{"compound": "C14H8AgN5(110)", "space_group": "C2/c", "system": "outermost layer Ag, subsurface N, H and N, from the bulk band edges", "method": "HSE06", "surface electron affinity [eV]": 3.31}
{"compound": "BiInPd2Hf2(001)", "space_group": "I-42d", "system": "outermost layer Hf2InBi, subsurface 2 Pd, from the bulk band edges", "method": "r²SCAN", "surface electron affinity [eV]": 3.79}
{"compound": "corundum-type In2O3(10-11)", "system": "outermost layer O, subsurface In, from the bulk band edges", "experiment": "In2O3 (Ia-3): surface electron affinity 4.5 eV", "method": "r²SCAN", "surface electron affinity [eV]": 5.44}
{"compound": "LaP7", "space_group": "P21/c", "system": "(001) surface, ending in P over P, P and P, from the bulk band edges", "method": "r²SCAN", "surface electron affinity [eV]": 4.59}
{"compound": "rock salt GaN(311)", "space_group": "Fm-3m", "system": "outermost layer half a plane of N, subsurface Ga, from the bulk band edges", "experiment": "GaN (P63mc): surface electron affinity 4.11 eV (n-type)", "method": "HSE06", "surface electron affinity [eV]": 4.57}
{"compound": "Cu4Gd4Rb2S9(001)", "space_group": "C2/m", "system": "outermost layer RbCuS, subsurface S, from the bulk band edges", "method": "HSE06", "surface electron affinity [eV]": 2.69}
{"compound": "ordered Mg0.2Cd0.8S0.6Te0.4(100)", "space_group": "I-4m2", "system": "6.5 Å thick", "method": "AM05", "surface electron affinity [eV]": 3.79}
{"compound": "LiO2Cl", "system": "S replacing Cl in a sheet, 1 of 8 replaced", "method": "HSEsol", "remark": "doubtful", "electron affinity [eV]": 2.37}
{"compound": "Sb2SeTe2", "space_group": "C2/m", "system": "two-dimensional (2D) nanosheet, 2L", "method": "LDA", "surface electron affinity [eV]": 4.55}
{"compound": "AgCuCdSiS4", "space_group": "I-4", "system": "(001) surface, ending in Ag (out of AgCu) over 2 S, from the bulk band edges", "method": "HSE06", "surface electron affinity [eV]": 3.36}
{"compound": "CdSb2(100)", "space_group": "I4_122", "system": "outermost layer Sb, subsurface 2 Cd, from the bulk band edges", "method": "r2SCAN+rVV10", "surface electron affinity [eV]": 4.93}
{"compound": "YCs3F6(110)", "space_group": "I4/mmm", "system": "outermost layer half a plane of Cs, subsurface 2 F, from the bulk band edges", "method": "HSE06", "surface electron affinity [eV]": 0.00}
{"compound": "SnCa2Se3(001)", "space_group": "Immm", "system": "outermost layer half a plane of SnSe, subsurface CaSe, from the bulk band edges", "method": "HSE06", "surface electron affinity [eV]": 3.40}
{"compound": "YAgC2O6(11-1)", "space_group": "C2/c", "system": "outermost layer YCO2, subsurface O, from the bulk band edges", "method": "r²SCAN", "surface electron affinity [eV]": 2.67}
{"compound": "Ga3NP2(100)", "space_group": "I-4m2", "system": "7.3 Å thick", "method": "SCAN", "surface electron affinity [eV]": 4.51}
{"compound": "VMnLiF6(100)", "space_group": "P4_2nm", "system": "outermost layer 3 F, subsurface LiMnV, from the bulk band edges", "method": "r2SCAN+U", "surface electron affinity [eV]": 4.76}
{"compound": "parawollastonite (CaSiO3)", "space_group": "P21/c", "system": "(100) surface, ending in O over Si, 2 O and O, from the bulk band edges", "method": "HSE06", "surface electron affinity [eV]": 2.46}
{"compound": "SrLaO4(100)", "space_group": "Cm", "system": "outermost layer O, subsurface Sr, from the bulk band edges", "method": "HSE06", "surface electron affinity [eV]": 2.49}
{"compound": "SrSbAsO6", "space_group": "P312", "system": "(11-20) surface, 5.1 Å film", "method": "HSEsol", "surface electron affinity [eV]": 3.05}
{"compound": "InCrO4F", "space_group": "C2/m", "system": "(20-1) surface, ending in O over F, from the bulk band edges", "method": "HSE06", "surface electron affinity [eV]": 5.35}
{"compound": "TlBe2BO3F2(0001)", "space_group": "R32", "system": "outermost layer half a plane of Tl, subsurface F, from the bulk band edges", "method": "r²SCAN", "surface electron affinity [eV]": 1.39}
{"compound": "ordered Ge0.5Si0.5S2(110)", "space_group": "I-4", "system": "outermost layer half a plane of Ge, subsurface S, from the bulk band edges", "method": "r²SCAN", "surface electron affinity [eV]": 3.96}
{"compound": "Ba5Ru2O11(010)", "space_group": "C2/c", "system": "outermost layer Ba (out of Ba3Ru2), subsurface O, 4 O, Ba2Ru2 (out of Ba3Ru2) and 2 O, from the bulk band edges", "method": "HSE06", "surface electron affinity [eV]": 1.53}
{"compound": "Sc3RbF10(001)", "space_group": "Pmma", "system": "outermost layer half a plane of Sc, subsurface Rb, from the bulk band edges", "method": "HSE06", "surface electron affinity [eV]": 1.77}
{"compound": "C3H6KO7P(100)", "space_group": "P2_12_12_1", "system": "outermost layer KHO (out of KHO2), subsurface HO, HO (out of HC2O), half a plane of O, P, 2 C (out of HC2O), O, H, O (out of KHO2) and H2C, from the bulk band edges", "method": "HSE06", "surface electron affinity [eV]": -0.25}